Calculated properties

Crystal & Symmetry & Method & Result \\
\hline
NaYS$_{2}$ & R$\bar{3}$m & PBEsol & cell volume V (hexagonal axes, 12 atoms) 265.0 Å³; volume per atom 22.09 Å³ \\
Ga2AlB2As5 & R3m & PBEsol & unit-cell volume (hexagonal axes) 567.2 Å³; number of atoms in the cell 30 \\
AgCuBr2 & P3m1 & PET-OMat-S (machine-learned potential) & unit cell volume (4 atoms) 107.0 Å³; volume per atom 26.76 Å³ \\
Nb$_{6}$CN$_{2}$ & P$\bar{3}$1m & MS-PBEl & cell volume V 122.3 Å³; number of formula units Z 1; volume per atom 13.59 Å³ \\
LuRu2P2 & I4/mmm & r2SCAN & cell volume V (10 atoms) 151.3 Å³; volume per atom 15.13 Å³ \\
SnReS3Se & P3m1 & vdW-DF2 & volume of the unit cell 143.1 Å³; number of atoms in the cell 6; volume per atom 23.84 Å³ \\
AgZr$_{6}$Sn & P$\bar{6}$m2 & r2SCAN & unit cell volume (8 atoms) 175.0 Å³ \\
CaPdCd & Pnma & r2SCAN & unit cell volume (Z = 4) 267.7 Å³ \\
CuAuSn$_{6}$ & R$\bar{3}$ & PBEsol & unit cell volume (hexagonal axes, Z = 3) 572.9 Å³ \\
ZrMoN2 & P-6m2 & PET-MAD-S 1.6 (machine-learned potential) & unit-cell volume (Z = 1) 43.35 Å³ \\
Ag$_{2}$Al$_{7}$ & P$\bar{3}$1m & PBEsol & unit cell volume 146.4 Å³; number of formula units Z 1; volume per atom 16.26 Å³ \\
Sr3GeO4 & Amm2 & vdW-DF2 & cell volume V 283.6 Å³; number of formula units Z 2 \\
LaNi$_{2}$Ag$_{3}$ & P6/mmm & BLYP & unit-cell volume (Z = 1) 119.0 Å³ \\
C$_{5}$N$_{4}$ & R3c & HSE06+D3(BJ) & cell volume V (hexagonal axes, Z = 6) 775.9 Å³ \\
B$_{3}$AlIn$_{2}$N$_{6}$ & P31m & SevenNet-l3i5 (machine-learned potential) & unit cell volume 119.6 Å³; number of atoms in the cell 12 \\
Hg$_{2}$Re$_{2}$O$_{7}$ & Fd$\bar{3}$m & PET-OMat-S (machine-learned potential) & cell volume V (88 atoms) 1153 Å³ \\
Ho$_{4}$Ga$_{2}$AlSi$_{2}$ & C2/m & r2SCAN & unit cell volume 765.4 Å³; number of formula units Z 4; volume per atom 21.26 Å³ \\
MoRu$_{8}$ & I4/mmm & GFN1-xTB (tight binding) & volume of the unit cell (18 atoms) 263.3 Å³ \\
NiCoTi2O6 & R3 & r2SCAN+U & unit cell volume (hexagonal axes) 307.2 Å³; number of formula units Z 3 \\
Ti$_{7}$Ni & Im$\bar{3}$m & MEAM (force field) & cell volume V (16 atoms) 265.3 Å³; volume per atom 16.58 Å³ \\
TaNbO$_{5}$ & P2/m & PBE & cell volume V 248.6 Å³; number of atoms in the cell 14 \\
Cu$_{2}$CdGeSe$_{2}$Te$_{2}$ & Fmm2 & PBEsol & unit cell volume 806.7 Å³; number of formula units Z 4 \\
BaNb2O6 & C2/m & r2SCAN+D3(BJ) & cell volume 279.2 Å³; number of formula units Z 2 \\
FeAl$_{8}$Si$_{7}$O$_{28}$ & P1 & r2SCAN & volume of the conventional unit cell (44 atoms) 469.9 Å³ \\
L12 YPd$_{3}$ & - & r2SCAN & unit cell volume 68.66 Å³; number of atoms in the cell 4; volume per atom 17.17 Å³ \\
KNa2YBrCl5 & P1 & PET-MAD-S 1.6 (machine-learned potential) & conventional cell volume 290.8 Å³; number of formula units Z 1 \\
Li$_{2}$MnV$_{3}$O$_{8}$ & R3m & PBE & unit-cell volume (hexagonal axes) 430.7 Å³; number of atoms in the cell 42 \\
GdAu4In3 & Im-3m & PBE & cell volume (Z = 2) 352.6 Å³ \\
InSc$_{2}$Al$_{2}$N$_{5}$ & C2/m & PBE & unit cell volume 213.0 Å³; number of formula units Z 2 \\
Hf3TiRh4Bi4 & P-43m & PET-OMat-S (machine-learned potential) & cell volume V (12 atoms) 261.3 Å³ \\
In$_{2}$Ga$_{3}$P$_{4}$Sb & Cm & N12 & unit cell volume (20 atoms) 468.1 Å³ \\
WSi$_{2}$ & Fm$\bar{3}$m & PBE & cell volume V (Z = 4) 204.2 Å³ \\